DFT results

HoNaRb2F6 [I4/m, no. 87], p-type transport
functional: r2SCAN + spin-orbit coupling
remark: The holes are so heavy that they may hop rather than move in bands, which the calculation assumes
peak relaxation-time-normalized power factor at room temperature: 21 ×10¹⁰ W/(m K² s)
peak relaxation-time-normalized power factor at 600 K: 20 ×10¹⁰ W/(m K² s)
peak relaxation-time-normalized power factor at 900 K: 18 ×10¹⁰ W/(m K² s)